| Crystal | Space group | System | Method | Remark | Result | measured |
|---|---|---|---|---|---|---|
| CaCuIn2 | Cmcm | migration of the calcium vacancy, path: the easiest | r2SCAN on a learned potential's paths | - | migration barrier 1.23 eV | - |
| (11-20)-oriented C2GaNb4P surface | P-6m2 | slab thickness = 8.0 Å | r²SCAN | - | WF 3.76 eV | - |
| PtSe2Te2 | C2/m | - | r2SCAN+rVV10 | - | shortest Te–Se bond length 2.51 Å; shortest Pt–Se bond length 2.52 Å | - |
| (213)-oriented RuSi3Th surface | I4mm | - | r²SCAN | - | E_surf 1.65 J m⁻² | - |
| BiO4Pd2 | I41/a | - | r²SCAN | - | reflectivity (450 nm) 28 %; reflectivity (550 nm) 23 %; reflectivity (633 nm) 27 %; reflectivity (650 nm) 27 % | - |
| K3PmHo2S6 | C2/m | - | r2SCAN+rVV10 | - | electron effective mass 0.55 m₀ | - |
| AlCGdO | R-3m | - | r²SCAN | - | electric field gradient Vzz at Al 0.21 ×10²¹ V/m²; Al quadrupolar asymmetry parameter ηQ 0.00; magnitude of the Al quadrupole coupling constant 0.732 MHz; max. NQR freq. (Al) 0.220 MHz; electric field gradient Vzz at C -0.48 ×10²¹ V/m²; C quadrupolar asymmetry parameter ηQ 0.00 | - |
| Br2F3Tl5 | C2/m | - | PET-MAD-S 1.6 (machine-learned potential) | - | lowest zone-center optical phonon frequency (negative if imaginary) 19.39 cm⁻¹ | - |
| fcc Li | - | - | r²SCAN | metallic, and in good metals electrons carry most of the heat | κe (Wiedemann–Franz, 300 K) 84 W/m·K; B/G 2.73; longitudinal acoustic velocity 5.93 km/s; transverse acoustic velocity 2.94 km/s; Debye velocity 3.30 km/s; Debye characteristic temperature 356 K; lower limit of lattice thermal conductivity 0.86 W/m·K | Li (Im-3m): longitudinal speed of sound = 6000 m/s, transverse speed of sound = 2.82 km/s (at 12 MHz), Debye temperature = 344 K (calorimetric, limit T to 0 K) |
| GaPd4TiZn2 | P4/mmm | - | r²SCAN | - | real permittivity ε′ at 633 nm 4.6; ε2 at 633 nm 23 | - |
| AsB2P | P-4m2 | As_B defect, defect formation energy minimized over growth conditions | r2SCAN with HSE06 band edges | - | formation energy E_f of the defect with charge +2 for a Fermi level at the top of the valence band 2.11 eV; formation energy E_f of the defect with charge +1 for a Fermi level at the top of the valence band 2.96 eV; formation energy E_f of the defect with charge 0 for a Fermi level at the top of the valence band 4.34 eV; formation energy E_f of the defect with charge -1 for a Fermi level at the top of the valence band 6.71 eV | - |
| Zn–Al–Ga–O glass (22.2 at.% Zn, 15.1 at.% Al, 7.1 at.% Ga and 55.6 at.% O) | - | - | r²SCAN | a learned potential made the glass | DC dielectric constant 10.461 | - |
| Hg2ILiO6 | R-3 | - | r²SCAN | - | energy above the convex hull 0.0 meV atom⁻¹; atomization energy per atom 2.75 eV/atom; theoretical density 8.65 g/cc; formation energy with SOC -0.653 eV/atom | - |
| Se3TeZn4 | P-43m | - | r2SCAN+SOC | - | intrinsic thermopower at 900 K with a scattering rate proportional to the density of states -802 μV K⁻¹ | - |
| CuLa2Te5Y | Cmc21 | - | r2SCAN+rVV10 | - | average Bader volume of La 23.3 Å^3; average Bader volume of Y 15.8 Å^3; average Bader volume of Cu 16.1 Å^3; average Bader volume of Te 38.4 Å^3 | - |
| BaIn2PdRh | P4/nmm | - | r²SCAN | - | bulk resistivity times mean free path along the axis where the product is largest 26.7 ×10⁻¹⁶ Ω m² | - |
| 1L MoS2–a-Zr0.7La0.3O1.85 interface | - | - | r2SCAN with hybrid band edges | a learned potential made the glass; this method failed its lab check | conduction band offset (Zr0.7La0.3O1.85 relative to MoS2) 2.478 eV; valence band offset (barrier for holes) 1.16 eV | - |
| RbNa(SH)2 | I4/m | - | r²SCAN | - | electric field gradient Vzz at S 17.3 ×10²¹ V/m²; S quadrupolar asymmetry parameter ηQ 0.05; magnitude of the S quadrupole coupling constant 29.1 MHz; max. NQR freq. (S) 14.6 MHz | - |
| Ca6Co3ScO12 | C2 | - | r2SCAN+U | - | electron effective mass for density of states calculations 20 m₀; NC (300 K) 2.3e+21 cm^-3; spacing of the two lowest conduction bands in the spin channel of the CBM 0.42 eV; hole effective mass mh* 12 m₀; hole DOS effective mass 12 m₀; Nv at room temperature 1.1e+21 cm^-3 | - |
| AgI3O8 | Pnc2 | Vac_Ag defect, site 2a: 0 0 0 | r2SCAN with HSE06 band edges | further charges may be stable | ZPL energy for electron capture by the 0 charge state 2.79 eV; Franck–Condon relaxation energy on electron trapping by the 0 charge state 0.66 eV; average vibrational quantum for electron capture by a centre of charge 0 48 meV; configuration-coordinate crossing-point barrier for electron capture by the 0 charge state 1.73 eV; emission peak energy for radiative electron capture in charge state 0 2.13 eV; emission FWHM at room temperature for electron capture in charge state 0 0.49 eV | - |
| Au2ScZr | Pm | - | r²SCAN | - | bulk resistivity times mean free path along the axis where the product is largest 39.2 ×10⁻¹⁶ Ω m² | - |
| C2Ge3Si5 | R3m | external pressure of 4 GPa | r²SCAN | - | unit-cell parameter a 3.526 Å; c-axis length 44.47 Å; theoretical density 3.978 g/cc; avg. NN distance rNN 2.083 Å; minimum distance from Ge to its nearest neighbors 2.261 Å; longest Ge bond length in the first coordination shell 2.347 Å | - |
| CaGeMg3N4 | I41/a | - | r²SCAN | - | elastic stiffness C16 -3.6 GPa | - |
| C13H16BF2NO3 | P1 | - | r2SCAN+rVV10 | - | shortest C–H bond length 1.08 Å; shortest C–O bond length 1.21 Å; shortest C–N bond length 1.34 Å; shortest B–F bond length 1.38 Å | - |
| NaFe2Mo2O8(OH)·H2O | Cm | - | r2SCAN+U | - | largest magnetic moment from the spin density integrated over an atomic sphere 3.44 μB; average spin splitting in the highest 1 eV of occupied states 0.040 eV; average spin splitting within 1 eV above the conduction band minimum 0.035 eV; energy by which the best altermagnetic configuration is favored over the best non-altermagnetic one -0.2 meV per magnetic atom | - |
| AcNaPo2 | R-3m | - | r2SCAN+rVV10 | - | formation enthalpy -1.39 eV/atom | - |
| Ba2Bi2O2Se3 | C2/m | - | r2SCAN+rVV10 and r2SCAN | - | Froehlich coupling parameter of the electron polaron 2.07; electron polaron stabilization energy 51 meV; average LO phonon energy 24 meV | - |
| (10-10)-oriented β-Ge3N4 surface | - | top layer Ge, then N, from the bulk band edges | r²SCAN | - | surface electron affinity (EA) 3.38 eV | - |
| Ni2GaSeS2 | P1 | - | r²SCAN | may be too low, without LO-TO splitting | phonon cutoff frequency 369 cm⁻¹ | - |
| Mg14NiSn | P-6m2 | - | r²SCAN | - | absorptive part of the interband relative permittivity at 3 eV 5.3; absorptive part of the interband relative permittivity at 5 eV 1.0 | - |
| Ge3SeTe2 | P-3m1 | Vac_Se defect | HSE | further charges may be stable | (2+/0) thermodynamic transition level above the valence band edge 0.22 eV; (2+/0) thermodynamic transition level below the conduction band edge 0.21 eV | - |
| SrFe3(PO4)3 | Imma | - | r2SCAN+U | - | average Bader volume of Sr 18.1 Å^3; average Bader volume of Fe 8.9 Å^3; average Bader volume of P 2.8 Å^3; average Bader volume of O 14.5 Å^3 | - |